Computed values

Q: What does r2SCAN+rVV10 give for monoclinic C15H18F2O4 (P21, monoclinic)?
A: The m*_DOS (electrons) is 11 m₀, the effective conduction band density of states (300 K) is 9.2e+20 per cm³, the energy difference between the first and second conduction bands is 0.00 eV, the m_h* is 8.0 m₀, the hole density-of-states effective mass is 5.7 m₀ and the effective density of states at the valence band edge at 300 K is 3.4e+20 per cm³.

Task: estimate the r2SCAN+rVV10 result for cubic CsRb3O2 (Pn-3m, cubic).
Answer: m*_DOS (electrons) 0.37 m₀, effective conduction band density of states (300 K) 5.5e+18 per cm³, energy difference between the first and second conduction bands 0.71 eV, m_h* 3.4 m₀, hole density-of-states effective mass 6.2 m₀ and effective density of states at the valence band edge at 300 K 3.9e+20 per cm³